Simulation summary

With r2SCAN+U, we obtain for F6Mn2Ni (space group R3) a highest magnetic moment on any atom of 4.22 μB, a μ0M of 0.78 T and an energy of the lowest non-ferromagnetic order relative to the ferromagnetic state of -25.3 meV per magnetic atom. Calculations on Ir2Si2U (space group I4/mmm) with r²SCAN yield a theoretical density of 13.64 g/cc, a decomposition energy ΔEd (compound minus competing phases) of -99 meV per atom, a cohesive energy of 6.79 eV/atom and a DOS at EF of 0.38 per eV per atom.